rhombohedral Sc2In2S (#166) / PET-MAD-S 1.6 (machine-learned potential) (remark: without LO-TO splitting) / highest zone-center phonon: 351 cm-1
monoclinic Zn5S4Se (#8) / DFT (r2SCAN) (remark: without LO-TO splitting) / highest zone-center phonon: 333 cm-1
rock-salt PbSe (Fm-3m) / BLYP (remark: negative for an imaginary frequency, so the structure is unstable in this method; without LO-TO splitting) / highest zone-center phonon: -38 cm-1 [experiment: zone-centre TO phonon 44 cm⁻¹ (300 K)]
orthorhombic AgHgSBr (#51) / r2SCAN+rVV10 (remark: has imaginary modes; without LO-TO splitting) / highest zone-center phonon: 336 cm-1
monoclinic VPt2SSe5 (#8) / rVV10 (remark: without LO-TO splitting) / highest zone-center phonon: 387 cm-1
triclinic As2OSeS (#1), -2.4% biaxial strain in the (010) plane / PET-MAD-S 1.6+D3(BJ) (machine-learned potential) (remark: without LO-TO splitting) / highest zone-center phonon: 703 cm-1
hexagonal Ba2Zn2SiGe (#187), on the lattice of Ba2Zn2SiSn / DFT (r2SCAN) (remark: without LO-TO splitting) / highest zone-center phonon: 213 cm-1
rhombohedral MgHgZn3S5 (#160), on the lattice of CdHgZn3S5 / DFT (r2SCAN) (remark: without LO-TO splitting) / highest zone-center phonon: 381 cm-1
tetragonal ScAl4N5 (#119) / DFT-PBEsol (remark: without LO-TO splitting) / highest zone-center phonon: 812 cm-1
Pt2Mo-type VNi2 (Immm), -2.4% biaxial strain in the (001) plane / MEAM (force field) (remark: doubtful: it relaxed to a cell whose proportions differ from the given one's by over 8%; without LO-TO splitting) / highest zone-center phonon: 371 cm-1
cubic scandium carbonate (#199) / DFT (r2SCAN) (remark: has imaginary modes; without LO-TO splitting) / highest zone-center phonon: 1631 cm-1
cubic EuAg4Sn (#216) / PET-OMat-S (machine-learned potential) (remark: without LO-TO splitting) / highest zone-center phonon: 201 cm-1
Zr3Te5Se (R3) / HSE06+D3(BJ) (remark: without LO-TO splitting) / highest zone-center phonon: 245 cm-1
tetragonal B2PAs (#115), +1.5% biaxial strain in the (100) plane / DFT (r2SCAN) (remark: without LO-TO splitting) / highest zone-center phonon: 752 cm-1
WO3 (P4/nmm) / DFT (r2SCAN) (remark: has imaginary modes; without LO-TO splitting) / highest zone-center phonon: 1054 cm-1
hexagonal BaZrAs2 (#194) / SevenNet-l3i5 (machine-learned potential) (remark: without LO-TO splitting) / highest zone-center phonon: 192 cm-1